Simulation summary

Within DFT (r2SCAN), Co3SiH in Pm-3m is found to have a nearest neighbours (Co–H) of 1.75 Å and a nearest neighbours (Co–Si) of 2.47 Å.
monoclinic Ag2CuHgF6 in P2_1/c was studied in r2SCAN+U, where its nearest neighbours (Cu–F) equals 1.92 Å, its nearest neighbours (Hg–F) equals 2.11 Å and its nearest neighbours (Ag–F) equals 2.41 Å.
Within r2SCAN+U+rVV10, cubic Cs2RbFeCl6 in Fm-3m is found to have a nearest neighbours (Fe–Cl) of 2.39 Å, a nearest neighbours (Rb–Cl) of 3.03 Å and a nearest neighbours (Cs–Cl) of 3.85 Å.
cubic RuRhZnSn in F-43m was studied in DFT (r2SCAN), where its nearest neighbours (Rh–Sn) equals 2.68 Å, its nearest neighbours (Rh–Zn) equals 2.68 Å and its nearest neighbours (Ru–Zn) equals 2.68 Å.
tetragonal Hf2RuB2 in P4/mbm was studied in DFT (r2SCAN), where its nearest neighbours (B–B) equals 1.85 Å, its nearest neighbours (Hf–B) equals 2.49 Å and its nearest neighbours (Ru–B) equals 2.49 Å.
Within DFT (r2SCAN), tetragonal FrClF3 in I4/mmm is found to have a nearest neighbours (Cl–F) of 1.82 Å and a nearest neighbours (Fr–F) of 3.40 Å.
Ba2SrCaAg in P4/mmm was studied in DFT (r2SCAN), where its nearest neighbours (Ca–Ag) equals 3.03 Å, its nearest neighbours (Ba–Ag) equals 3.26 Å and its nearest neighbours (Ba–Sr) equals 4.46 Å.
Within r2SCAN+U+rVV10, monoclinic C4H6NiO6 in P2_1/c is found to have a nearest neighbours (H–O) of 1.00 Å, a nearest neighbours (H–C) of 1.09 Å, a nearest neighbours (C–O) of 1.26 Å and a nearest neighbours (Ni–O) of 2.00 Å.
Within r2SCAN+U, monoclinic Sr2YbMoO6 in P2_1/c is found to have a nearest neighbours (Mo–O) of 1.93 Å, a nearest neighbours (Yb–O) of 2.19 Å and a nearest neighbours (Sr–O) of 2.51 Å.
Within r2SCAN+rVV10, rhombohedral Cs4BeSb2 in R-3m is found to have a nearest neighbours (Be–Sb) of 2.27 Å, a nearest neighbours (Cs–Be) of 3.79 Å and a nearest neighbours (Cs–Sb) of 3.81 Å.
CaCu5-type SrPt5 was studied in DFT (r2SCAN), where its nearest neighbours (Pt–Pt) equals 2.69 Å and its nearest neighbours (Sr–Pt) equals 3.15 Å.
Li10Zn4O9 in P42/nmc was studied in DFT (r2SCAN), where its nearest neighbours (Li–O) equals 1.88 Å and its nearest neighbours (Zn–O) equals 1.97 Å.
Within DFT (r2SCAN), trigonal Ti9O2N4 in P-3c1 is found to have a nearest neighbours (Ti–N) of 2.05 Å and a nearest neighbours (Ti–O) of 2.10 Å.
Within r2SCAN+rVV10, monoclinic NaInSn2F8 in P2/m is found to have a nearest neighbours (In–F) of 2.01 Å, a nearest neighbours (Sn–F) of 2.08 Å and a nearest neighbours (Na–F) of 2.32 Å.
PdV4Se8 in F-43m was studied in DFT (r2SCAN), where its nearest neighbours (V–Se) equals 2.45 Å and its nearest neighbours (Pd–Se) equals 2.46 Å.
cubic SrAu5 in F-43m was studied in DFT (r2SCAN), where its nearest neighbours (Au–Au) equals 2.78 Å and its nearest neighbours (Sr–Au) equals 3.27 Å.
tetragonal Sc3ZrRu2 in P4/mmm was studied in DFT (r2SCAN), where its nearest neighbours (Sc–Ru) equals 2.71 Å and its nearest neighbours (Zr–Zr) equals 3.22 Å.
Within r2SCAN+U, monoclinic K2Cu2NiF6 in C2/m is found to have a nearest neighbours (Cu–F) of 1.90 Å, a nearest neighbours (Ni–F) of 2.01 Å and a nearest neighbours (K–F) of 2.62 Å.
Within r2SCAN+rVV10, monoclinic C2H6ONCl in P2_1/m is found to have a nearest neighbours (H–N) of 1.02 Å, a nearest neighbours (H–O) of 1.02 Å, a nearest neighbours (C–H) of 1.09 Å, a nearest neighbours (C–N) of 1.30 Å and a nearest neighbours (H–Cl) of 1.88 Å.
Within DFT (r2SCAN), rhombohedral BaAl2O(BO3)2 in R32 is found to have a nearest neighbours (B–O) of 1.37 Å, a nearest neighbours (Al–O) of 1.68 Å and a nearest neighbours (Ba–O) of 2.75 Å.
Within r2SCAN+rVV10, rhombohedral Tl2O in R-3m is found to have a nearest neighbours (Tl–O) of 2.52 Å.
rhombohedral NiGa2O4 in R3m was studied in r2SCAN+U, where its nearest neighbours (Ga–O) equals 1.89 Å and its nearest neighbours (Ni–O) equals 1.94 Å.
monoclinic SrSe3 in Pc was studied in r2SCAN+rVV10, where its nearest neighbours (Se–Se) equals 2.38 Å and its nearest neighbours (Sr–Se) equals 3.11 Å.
Within DFT (r2SCAN), orthorhombic LaPdCu2 in Cmcm is found to have a nearest neighbours (Cu–Cu) of 2.48 Å, a nearest neighbours (Pd–Cu) of 2.66 Å and a nearest neighbours (La–Pd) of 2.92 Å.